Computed values

Q: What does r2SCAN meta-GGA give for GaHfSbO6 in No. 102?
A: The unit cell volume is 205.0 Å³ and the number of atoms in the cell is 18.

Q: What does DFT (PBEsol) give for Ba3Be3As2PH3 in No. 146?
A: The unit cell volume (hexagonal axes) is 632.0 Å³ and the number of atoms in the cell is 36.

Q: What does r2SCAN meta-GGA give for Mg2ZnWO6 in R3?
A: The unit cell volume (hexagonal axes, 30 atoms) is 319.2 Å³ and the volume per atom is 10.64 Å³.

Q: What does r2SCAN meta-GGA give for Hf4Ru5In in P4/mmm?
A: The unit cell volume (Z = 1) is 167.7 Å³.

Q: What does DFT-LDA give for Pb3C2Ge in No. 119?
A: The unit cell volume (Z = 2) is 244.5 Å³ and the volume per atom is 20.37 Å³.

Task: estimate the DFT (PBEsol) result for V3PdAu intermetallic in No. 42 (remark: doubtful: it relaxed to a cell whose proportions differ from the given one's by over 8%).
Answer: unit cell volume (Z = 4) 280.8 Å³ and volume per atom 14.04 Å³

Q: What does r²SCAN+D4 give for LaBi2O4I in No. 123?
A: The unit cell volume (8 atoms) is 155.3 Å³.

Q: What does DFT-LDA give for the yttrium scandium indium nitride YScInN3 in No. 44?
A: The unit cell volume is 147.8 Å³, the number of formula units Z is 2 and the volume per atom is 12.32 Å³.

Q: What does HSE06 hybrid DFT give for MnFe2IrO6 in P1?
A: The unit cell volume is 103.1 Å³ and the number of formula units Z is 1.

Task: estimate the PBE+U result for Sr2MnGa3O8 in P21.
Answer: unit cell volume 418.9 Å³ and number of formula units Z 2

Q: What does r2SCAN meta-GGA give for LiRh3 in P-6m2?
A: The unit cell volume is 54.56 Å³ and the number of formula units Z is 1.

Task: estimate the r2SCAN meta-GGA result for ordered K0.5Na0.5NO2 in No. 12.
Answer: unit cell volume (16 atoms) 248.0 Å³

Task: estimate the r²SCAN+D3(BJ) result for Sb3GaSe2S2Te2 in No. 8.
Answer: unit cell volume 545.1 Å³ and number of atoms in the cell 20

Task: estimate the r2SCAN meta-GGA result for Mg2Zn3S5 in I-4m2.
Answer: unit cell volume 414.5 Å³ and number of formula units Z 2

Task: estimate the PET-OMAD-S (machine-learned potential) result for W2Cu intermetallic in No. 69.
Answer: unit cell volume 173.0 Å³, number of atoms in the cell 12 and volume per atom 14.42 Å³

Q: What does r2SCAN meta-GGA give for ZrMnZn3Cu intermetallic in No. 160?
A: The unit cell volume (hexagonal axes) is 264.9 Å³ and the number of formula units Z is 3.

Task: estimate the HSE06 hybrid DFT result for NbW2 intermetallic in No. 11.
Answer: unit cell volume (Z = 2) 98.25 Å³ and volume per atom 16.37 Å³

Task: estimate the DFT-LDA result for NaLi2MoO3F3 in No. 146.
Answer: unit cell volume (hexagonal axes) 317.8 Å³ and number of formula units Z 3

Task: estimate the r2SCAN meta-GGA result for FeNi intermetallic in No. 141.
Answer: unit cell volume (8 atoms) 90.16 Å³ and volume per atom 11.27 Å³

Q: What does DFT (PBEsol) give for the chromium molybdenum silicide Cr5MoSi2 in No. 115?
A: The unit cell volume (8 atoms) is 93.84 Å³.

Task: estimate the BEEF-vdW result for Hf3Se5Te in P3m1.
Answer: unit cell volume (9 atoms) 255.5 Å³ and volume per atom 28.39 Å³

Task: estimate the r2SCAN meta-GGA result for Ti5Si in Cmmm.
Answer: unit cell volume 194.9 Å³ and number of formula units Z 2

Q: What does DFT (PBEsol) give for Sc3CoNiPt intermetallic in No. 139?
A: The unit cell volume (Z = 4) is 378.9 Å³ and the volume per atom is 15.79 Å³.

Task: estimate the WC result for the strontium cadmium oxide SrCdO2 in No. 123.
Answer: unit cell volume (4 atoms) 61.65 Å³ and volume per atom 15.41 Å³